Mn2 S3 V1 (space group P-6m2)
functional: r²SCAN+rVV10
computed E_g^dir: 1.01 eV